Computed values

Crystal	Space group	System	Theory	Remark	Result
FeAl2	Cmcm	-	r²SCAN	-	Fe 3d partial density of states at the Fermi level per eV per Fe atom 0.37; Al 3p partial density of states at the Fermi level per eV per Al atom 0.12
K2CaV2O7	P-1, #2	hole transport	r²SCAN + SOC	The holes are so heavy that they may hop rather than move in bands, which the calculation assumes	peak thermoelectric power factor per relaxation time at room temperature 4.8 ×10¹⁰ W/(m K² s); peak thermoelectric power factor per relaxation time at 600 K 5.4 ×10¹⁰ W/(m K² s); peak thermoelectric power factor per relaxation time at 900 K 5.2 ×10¹⁰ W/(m K² s)
CaFeB	P4/nmm, #129	-	r²SCAN+rVV10	-	Ca 3d partial density of states at the Fermi level per eV per Ca atom 0.39; Fe 3d partial density of states at the Fermi level per eV per Fe atom 1.02; B 2p partial density of states at the Fermi level per eV per B atom 0.12
Ag2PSe3	P212121, #19	fluorine atom occupying a selenium lattice site (F_Se), site 4a at 0.24 0.2 0.79, in the growth that favours it most	r²SCAN with HSE06 band edges	-	E_form (EF at midgap) 1.27 eV
CdCN3H6I3	Cc, #9	-	r²SCAN+rVV10	-	formation energy from the elements -0.4 eV/atom
monoclinic TiS3(001) on anti-Ruddlesden–Popper Ca4Bi2O(001)	-	-	r²SCAN+rVV10	-	interfacial work of separation 0.68 J/m^2; smallest cross-interface atomic separation 2.80 angstrom; dipole-induced potential shift at the interface 0.93 eV
LaBiO3	Pnma, #62	-	r²SCAN	-	highest phonon frequency ω_max 607 1/cm; frequency of the highest longitudinal optical (LO) mode at the Γ point 607 1/cm; arithmetic mean of the phonon frequencies 241 1/cm; TD derived from the average phonon frequency 463 K; largest phonon band gap 0 1/cm; zero-point vibrational energy (ZPVE) 44.9 meV atom⁻¹
monoclinic AlNbO4	-	-	r²SCAN	-	shear modulus of elasticity 67 GPa; Young's modulus 178 GPa